DFT results

Rh$_{2}$Ga$_{9}$ (space group Pc)
functional: DFT (PBEsol)
ω$_{p}$: 3.1 eV
Fermi-surface rms of the electron group velocity: 0.50 ×10⁶ m/s
spin-summed Fermi-level DOS: 0.24 per eV per atom
dimensionless electron–phonon coupling (EPC) strength λ: 0.53
transport electron-phonon coupling constant: 0.54
phonon energy ħω where cumulative λ$_{tr}$(ω) reaches λ$_{tr}$/2: 11 meV